DFT-r2SCAN predicts that cubic TiV2Ir (F-43m) has a V/N of 14 Å³/atom. DFT-r2SCAN gives AgP2HS6 (C2/c) a V/N of 21 Å³/atom. r²SCAN+rVV10 predicts that orthorhombic BaSb (Pbca) has a V/N of 42 Å³/atom. r²SCAN+U predicts that monoclinic BaNp4O12 (C2/m) has a V/N of 18 Å³/atom. PET-MAD-S 1.6 (machine-learned potential) predicts that tetragonal TaTiSi (I4/mmm) has a V/N of 16 Å³/atom. DFT-r2SCAN predicts that cubic Cu24Al7Pb (Fm-3m) has a V/N of 12 Å³/atom. DFT-r2SCAN gives rhombohedral MgCdZn5O7 (R3m) a V/N of 12 Å³/atom. SCAN+rVV10 gives monoclinic Bi2In2Sb2Se9 (C2/m) a V/N of 27 Å³/atom.